Computed values

GaAlSeS [P-3m1, trigonal], neutral vacant gallium site, 32 atoms per supercell by HSE06+D3(BJ) (remark: doubtful) → computed width of the largest electronic gap close to E_F 1.754 eV, total spin magnetic moment of the cell 0.000 μB, max. atomic spin moment m_s 0.000 μB
Al2BAs3 [Imm2, orthorhombic] by PBEsol → computed width of the largest electronic gap close to E_F 0.616 eV, computed occupied-unoccupied gap 0.616 eV
GaAlN2 [P4/nmm, tetragonal], neutral vacant aluminum site, 32 atoms per supercell by RS-DDH → computed width of the largest electronic gap close to E_F 1.833 eV, computed occupied-unoccupied gap 0.000 eV, total spin magnetic moment of the cell 3 μB, max. atomic spin moment m_s 0.539 μB
Cd3Hg2Se2Te3 [Cm, monoclinic] by HSE06 → computed width of the largest electronic gap close to E_F 0.692 eV, computed occupied-unoccupied gap 0.692 eV